* ZnHf₂N (R3̄m, rhombohedral): PET-OMat-S (machine-learned potential) cell volume (hexagonal axes, Z = 3) 187.6 Å³, volume per atom 15.64 Å³
* Th₃SrCN₃ (I4/mmm, tetragonal): HSE cell volume (32 atoms) 562.9 Å³, volume per atom 17.59 Å³